First-principles data

| crystal | symmetry | functional | result |
|---|---|---|---|
| TiGaSn | I4/mmm | DFT-r2SCAN | volume of the conventional unit cell 230.0 Å³; number of atoms in the cell 12; volume per atom 19.17 Å³ |
| MoNi2Ga | P4/mmm | PET-OMat-S (machine-learned potential) | volume of the conventional unit cell (4 atoms) 50.71 Å³; volume per atom 12.68 Å³ |
| BaNi2Si2 | I4/mmm | DFT-r2SCAN | volume of the conventional unit cell 194.6 Å³; number of atoms in the cell 10; volume per atom 19.46 Å³ |
| NdBi2O4Cl | P4/mmm | BEEF-vdW | volume of the conventional unit cell (Z = 1) 145.4 Å³; volume per atom 18.17 Å³ |
| Ag2S | Pn-3m | r²SCAN+rVV10 | volume of the conventional unit cell 154.0 Å³; number of formula units Z 2; volume per atom 25.66 Å³ |
| AgGaSe2 | R-3m | DFT-HSE06 | volume of the conventional unit cell (hexagonal axes, Z = 3) 289.4 Å³ |
| CoNiSi2 | P2_1 | DFT-PBEsol | volume of the conventional unit cell (Z = 2) 86.24 Å³ |
| GeSn3O4 | P4mm | rev-vdW-DF2 | volume of the conventional unit cell (8 atoms) 135.9 Å³ |
| CdSnN2 | I-42d | optB88-vdW | volume of the conventional unit cell 261.8 Å³; number of formula units Z 4 |
| CuIn3As2Se2 | P-4m2 | DFT (LDA) | volume of the conventional unit cell (Z = 1) 205.7 Å³ |
| Hg4MgSeTe4 | R3m | DFT-PBEsol | volume of the conventional unit cell (hexagonal axes) 993.6 Å³; number of atoms in the cell 30 |
| MnFeNi6 | Fm-3m | DFT-PBEsol | volume of the conventional unit cell 343.1 Å³; number of formula units Z 4; volume per atom 10.72 Å³ |
| CsCl-type CoGa | - | LAK | volume of the conventional unit cell (2 atoms) 24.01 Å³ |
| ScAl2InN4 | Cmmm | optB88-vdW | volume of the conventional unit cell 172.0 Å³; number of formula units Z 2 |
| HgN3 | P2_1/c | rev-vdW-DF2 | volume of the conventional unit cell (16 atoms) 264.4 Å³ |
| Al4SnSb | P4/mmm | vdW-DF2 | volume of the conventional unit cell 155.9 Å³; number of atoms in the cell 6; volume per atom 25.99 Å³ |
| NbGa | Cmcm | BEEF-vdW | volume of the conventional unit cell (Z = 4) 134.6 Å³ |
| BaGa3Sn | I4mm | r²SCAN+rVV10 | volume of the conventional unit cell (Z = 2) 245.0 Å³; volume per atom 24.50 Å³ |
| L12 NbRh3 | - | DFT-r2SCAN | volume of the conventional unit cell 57.84 Å³; number of formula units Z 1; volume per atom 14.46 Å³ |
| MgZn4Se3Te2 | Cm | vdW-DF-C09 | volume of the conventional unit cell 508.0 Å³; number of formula units Z 2 |
| Au5Cu | P-62m | DFT-PBEsol | volume of the conventional unit cell (6 atoms) 97.00 Å³ |
| 2H-SiC | P63mc | PBEsol+D3 | volume of the conventional unit cell (4 atoms) 41.57 Å³ |
| HfZr3Se8 | P1 | PET-OMAD-S (machine-learned potential) | volume of the conventional unit cell (12 atoms) 268.4 Å³ |
| LaPt | Cmcm | PBE0 | volume of the conventional unit cell 203.3 Å³; number of atoms in the cell 8; volume per atom 25.41 Å³ |